First-principles data

At the r2SCAN + spin-orbit coupling level, Cs$_{2}$RbLaCl$_{6}$ (space group C2/m, No. 12) shows a r2SCAN band gap with spin-orbit coupling of 5.36 eV.